Computed values

With r2SCAN+SOC, we obtain for Ba3In2P4 (Pnnm) a r2SCAN band gap with spin-orbit coupling of 0.82 eV.
With r2SCAN+SOC, we obtain for C$_{20}$H$_{11}$N$_3$ (#2) a r2SCAN band gap with spin-orbit coupling of 1.44 eV.